First-principles data

Crystal	Space group	Theory	Permittivity at 633 nm (ε1)	Permittivity at 633 nm (ε2)
Y3Sc	P-6m2	DFT (r2SCAN)	0.08	20